With r²SCAN, we obtain for YFeB2 (Pnma) a 44 component of the elastic stiffness tensor in Voigt notation of 145 GPa, a 55 component of the elastic stiffness tensor in Voigt notation of 110 GPa and a 66 component of the elastic stiffness tensor in Voigt notation of 112 GPa.

With r²SCAN, we obtain for Ba3Cu2Sn4 (#12) a 44 component of the elastic stiffness tensor in Voigt notation of 24.4 GPa, a 55 component of the elastic stiffness tensor in Voigt notation of 26.6 GPa, a 66 component of the elastic stiffness tensor in Voigt notation of 23.3 GPa, a 15 component of the elastic stiffness tensor in Voigt notation of -4.7 GPa, a 25 component of the elastic stiffness tensor in Voigt notation of -7.2 GPa and a 35 component of the elastic stiffness tensor in Voigt notation of -7.6 GPa.

Calculations on Ba2ZnBi2 (#72) with r²SCAN+rVV10 yield a 11 component of the elastic stiffness tensor in Voigt notation of 65.4 GPa, a 12 component of the elastic stiffness tensor in Voigt notation of 16.8 GPa, a 13 component of the elastic stiffness tensor in Voigt notation of 16.2 GPa, a 22 component of the elastic stiffness tensor in Voigt notation of 71.6 GPa, a 23 component of the elastic stiffness tensor in Voigt notation of 11.6 GPa and a 33 component of the elastic stiffness tensor in Voigt notation of 70.7 GPa.

Calculations on SrCoRuO5 (#15) with r²SCAN+U (remark: elastically unstable) yield a 44 component of the elastic stiffness tensor in Voigt notation of -2.3 GPa, a 55 component of the elastic stiffness tensor in Voigt notation of 74.4 GPa, a 66 component of the elastic stiffness tensor in Voigt notation of 21.5 GPa, a 15 component of the elastic stiffness tensor in Voigt notation of 54.4 GPa, a 25 component of the elastic stiffness tensor in Voigt notation of 12.5 GPa and a 35 component of the elastic stiffness tensor in Voigt notation of -8.5 GPa.

With r²SCAN, we obtain for MgGeB2O6 (#15) a 46 component of the elastic stiffness tensor in Voigt notation of -12.2 GPa.

Calculations on Na3Mg2US6 (#12) with r²SCAN yield a 11 component of the elastic stiffness tensor in Voigt notation of 99.8 GPa, a 12 component of the elastic stiffness tensor in Voigt notation of 34.9 GPa, a 13 component of the elastic stiffness tensor in Voigt notation of 27.1 GPa, a 22 component of the elastic stiffness tensor in Voigt notation of 99.8 GPa, a 23 component of the elastic stiffness tensor in Voigt notation of 27.4 GPa and a 33 component of the elastic stiffness tensor in Voigt notation of 81.5 GPa.

Calculations on Sr13Ca2 (#2) with r²SCAN yield a 24 component of the elastic stiffness tensor in Voigt notation of -0.3 GPa, a 25 component of the elastic stiffness tensor in Voigt notation of 0.0 GPa, a 26 component of the elastic stiffness tensor in Voigt notation of -0.2 GPa, a 34 component of the elastic stiffness tensor in Voigt notation of 0.3 GPa, a 35 component of the elastic stiffness tensor in Voigt notation of -0.4 GPa and a 36 component of the elastic stiffness tensor in Voigt notation of 3.3 GPa.

With r²SCAN, we obtain for Cu4CdZnSn2S8 (P-42m) a 11 component of the elastic stiffness tensor in Voigt notation of 97.3 GPa, a 12 component of the elastic stiffness tensor in Voigt notation of 65.0 GPa, a 13 component of the elastic stiffness tensor in Voigt notation of 62.6 GPa, a 33 component of the elastic stiffness tensor in Voigt notation of 97.6 GPa, a 44 component of the elastic stiffness tensor in Voigt notation of 38.1 GPa and a 66 component of the elastic stiffness tensor in Voigt notation of 42.5 GPa.

Calculations on CaPdP (#26) with r²SCAN yield a 11 component of the elastic stiffness tensor in Voigt notation of 129 GPa, a 12 component of the elastic stiffness tensor in Voigt notation of 38.1 GPa, a 13 component of the elastic stiffness tensor in Voigt notation of 41.2 GPa, a 22 component of the elastic stiffness tensor in Voigt notation of 210 GPa, a 23 component of the elastic stiffness tensor in Voigt notation of 77.1 GPa and a 33 component of the elastic stiffness tensor in Voigt notation of 178 GPa.

Calculations on orthorhombic lithium indium diselenide with r²SCAN+rVV10 and r²SCAN yield a 44 component of the elastic stiffness tensor in Voigt notation of 13.3 GPa, a 55 component of the elastic stiffness tensor in Voigt notation of 11.9 GPa and a 66 component of the elastic stiffness tensor in Voigt notation of 14.5 GPa.

Calculations on Rb4LiZn3F12 (#229) with r²SCAN yield a 11 component of the elastic stiffness tensor in Voigt notation of 88.2 GPa, a 12 component of the elastic stiffness tensor in Voigt notation of 48.3 GPa and a 44 component of the elastic stiffness tensor in Voigt notation of 40.6 GPa.

With r²SCAN+U, we obtain for Pb3FeF9·H2O (#2) a 11 component of the elastic stiffness tensor in Voigt notation of 70.9 GPa, a 12 component of the elastic stiffness tensor in Voigt notation of 44.9 GPa, a 13 component of the elastic stiffness tensor in Voigt notation of 39.1 GPa, a 22 component of the elastic stiffness tensor in Voigt notation of 77.3 GPa, a 23 component of the elastic stiffness tensor in Voigt notation of 43.6 GPa and a 33 component of the elastic stiffness tensor in Voigt notation of 70.3 GPa.